DFT results

1. Y-Ag-In compound Y₂Ag₂In₃ (C2/m, No. 12): DFT-r2SCAN energy above the ground-state hull 72 meV/atom, E_coh 3.45 eV atom⁻¹, density of states at the Fermi energy 0.39 per eV per atom, unrenormalised electronic heat capacity coefficient 6.44 mJ/(mol K²), calculated density 7.47 g/cm³
2. Ca-Co-Au compound Ca₂Co₃Au (R3̄m, No. 166): PBEsol+DMFT Sommerfeld coefficient γ 101.70 mJ/(mol K²)